Simulation summary

DFT-r2SCAN run on Mg₂Ag₅Zn₂ [P6̄m2, hexagonal] finished: ρ = 7.83 g/cm3
DFT-r2SCAN run on Sc₂Rh₅Si₃ [Cmc2₁, orthorhombic] finished: 3d-projected electron count per Sc site in the occupied bands = 1.8, Sc 3d-band center vs. E_F (occupied states) = -2.55 eV, 4d-projected electron count per Rh site in the occupied bands = 8.4, Rh 4d-band center vs. E_F (occupied states) = -3.09 eV, 3p-projected electron count per Si site in the occupied bands = 2.8, Si 3p-band center vs. E_F (occupied states) = -4.16 eV
DFT-r2SCAN run on high-temperature Ba₃Y(BO₃)₃, (314̄2) facet, Ba (out of Ba₃B₃O₄) termination above O, a half-occupied layer of O, a half-occupied layer of O, Ba₂B₃O₄ (out of Ba₃B₃O₄) and O finished: computed surface band gap = 3.45 eV
r²SCAN+U and HSE06 run on TiV₃O₉ [Cc, monoclinic] finished: elastic constant C46 = 1.0 GPa
DFT-r2SCAN run on LaMgPbH [P4/nmm, tetragonal] finished: La–H nearest-neighbor distance = 2.52 Å, Mg–Pb nearest-neighbor distance = 2.95 Å
Boltzmann equation in the hybrid HSE06 run on ilmenite-type zinc metagermanate, temperature: 300 finished: direction-averaged lattice thermal conductivity κ_lat at 300 K from the HSE06 phonon BTE = 8.87 W/(m K), lowest directional lattice thermal conductivity at 300 K from the Boltzmann transport equation with HSE06 = 6.43 W/(m K), ratio of maximum to minimum directional lattice thermal conductivity at 300 K from the Boltzmann transport equation with HSE06 = 1.57, mean frequency-normalised phonon linewidth at 300 K from HSE06 Boltzmann transport = 1.86 %, ratio of coherences' conductivity κ_C to total lattice thermal conductivity at 300 K (Boltzmann equation, HSE06) = 4.28 %
r²SCAN+U run on NiScF₆ [R3̄, rhombohedral] finished: square root of the c-axis mean-square displacement (MSD) of Ni at 298 K = 0.076 Å, rms displacement of Ni perpendicular to c at 298 K = 0.079 Å, square root of the c-axis mean-square displacement (MSD) of Sc at 298 K = 0.079 Å, rms displacement of Sc perpendicular to c at 298 K = 0.084 Å, square root of the c-axis mean-square displacement (MSD) of F at 298 K = 0.117 Å, rms displacement of F perpendicular to c at 298 K = 0.113 Å
r²SCAN+rVV10 run on C₂₆H₂₀N₂O₂S₄ [P1̄, triclinic] finished: n-type DOS effective mass = 7.4 m₀, effective density of states at the conduction band edge at 300 K = 5e+20 per cm³, energy of the next conduction band above the lowest one = 1.66 eV, effective mass (holes) = 6.3 m₀, valence band DOS mass = 5.5 m₀, hole effective density of states (Nv) at 300 K = 3.3e+20 per cm³